Within r2SCAN, PbGaO(PO₄) (space group P2₁2₁2₁, No. 19) is found to have a unit-cell volume of 425.6 Å³, a number of atoms in the cell of 32 and a volume per atom of 13.30 Å³. LaY₂Pt₂ (space group P4/mbm, No. 127) was studied in r2SCAN, where its unit-cell volume equals 246.7 Å³ and its number of atoms in the cell equals 10. Within PET-OMat-S (machine-learned potential), hcp scandium (space group P6₃/mmc, No. 194) is found to have a unit-cell volume of 49.34 Å³ and a number of atoms in the cell of 2. Within r2SCAN+rVV10, Ca₂Ge₃O₈ (space group C2/m, No. 12) is found to have a unit-cell volume of 300.0 Å³, a number of formula units Z of 2 and a volume per atom of 11.54 Å³. Sn7GeO16 (space group Immm) was studied in r2SCAN, where its unit-cell volume equals 563.0 Å³ and its number of atoms in the cell equals 48. Hf₂TiIrAu₂Al₃ (space group Amm2, No. 38) was studied in r2SCAN, where its unit-cell volume equals 311.8 Å³, its number of formula units Z equals 2 and its volume per atom equals 17.32 Å³. anatase titanium dioxide was studied in Buckingham (force field), where its unit-cell volume (Z = 4) equals 136.0 Å³. Ga₂InAsSb₂ (space group Imm2, No. 44) was studied in r2SCAN, where its unit-cell volume (12 atoms) equals 344.1 Å³. Na₂Cu₂SSe (space group Amm2, No. 38) was studied in r2SCAN, where its unit-cell volume equals 274.0 Å³ and its number of atoms in the cell equals 12. Sc₈AsPS₄ (space group Amm2, No. 38) was studied in MACE-MPA-0 (machine-learned potential), where its unit-cell volume equals 532.6 Å³, its number of formula units Z equals 2 and its volume per atom equals 19.02 Å³. tetrataenite (NiFe) was studied in PBEsol, where its unit-cell volume equals 21.72 Å³ and its number of atoms in the cell equals 2. Within PET-OMAD-S+D3(BJ) (machine-learned potential), Cs₄MgAs₂ (space group R3̄m, No. 166) is found to have a unit-cell volume (hexagonal axes, 21 atoms) of 917.4 Å³.